Calculations on the (10-10) face of hexagonal NbMoSi (P-62m) (17.9-Å-thick slab) with TASK yield a D(E) averaged from about 0.2 eV below to about 0.2 eV above E_F of 0.424 states/eV per atom. Calculations on tetragonal BaLa5Se8 (I-4) with r2SCAN+rVV10 yield a Drude plasma frequency of 1.40 eV, an rms band velocity at the Fermi level of 1.70 ×10⁵ m/s, a resistivity–mean free path product (ρλ) of 44.2 ×10⁻¹⁶ Ω m², a smallest principal plasma frequency of 1.33 eV, a maximum plasma frequency of 1.54 eV and a ρλ product along the best axis of 39.1 ×10⁻¹⁶ Ω m².